Task: estimate the r2SCAN+rVV10 result for TaCuO$_{3}$ in #167.
Answer: cell volume V (hexagonal axes, Z = 6) 327.6 Å³